Within GGA-PBEsol, Cs2RbCrF6 (Fm-3m) (remark: doubtful: the cell and its end members may not have kept one structure) is found to have a Rb3CrF6–Cs3CrF6 mixing energy (Fm-3m endmembers as reference) of -29.90 meV per atom.